First-principles data

| Formula | Space group | Theory | Result |
|---|---|---|---|
| Ag2SbAlTe4 | I-4 | BEEF-vdW | volume of the unit cell 571.1 Å³; number of atoms in the cell 16 |
| tetragonal Si7C | No. 121 | MEAM (force field) | unit cell volume 280.8 Å³; number of formula units Z 2; volume per atom 17.55 Å³ |
| rhombohedral MnBO3 | No. 148 | MACE-MPA-0 (machine-learned potential) | unit cell volume (hexagonal axes, Z = 6) 286.0 Å³ |
| rhombohedral NaBiTe2 | No. 166 | DFT (r2SCAN) | unit cell volume (hexagonal axes, 12 atoms) 396.1 Å³ |
| Ta4Cr3 | P6/mmm | r²SCAN+rVV10 | unit cell volume (Z = 1) 106.5 Å³ |
| hexagonal YScTi2B8 | No. 191 | DFT (r2SCAN) | volume of the conventional unit cell (Z = 1) 116.4 Å³; volume per atom 9.700 Å³ |
| hexagonal WAl5 | No. 182 | DFT (LDA) | volume of the conventional unit cell 178.7 Å³; number of atoms in the cell 12; volume per atom 14.89 Å³ |
| LaRuGe | P21/c | DFT (r2SCAN) | volume of the conventional unit cell 260.6 Å³; number of atoms in the cell 12; volume per atom 21.72 Å³ |
| triclinic VRuCoPt | No. 2 | DFT (r2SCAN) | volume of the unit cell (4 atoms) 51.36 Å³; volume per atom 12.84 Å³ |
| Pb2I3Cl | R3 | DFT (PBE) | unit cell volume (hexagonal axes, 54 atoms) 3438 Å³; volume per atom 63.66 Å³ |
| CaPt5 | P6/mmm | DFT (PBEsol) | unit cell volume 106.9 Å³; number of formula units Z 1 |
| LiCo4PBi2 | P4/mmm | DFT (PBEsol) | volume of the unit cell 151.3 Å³; number of atoms in the cell 8 |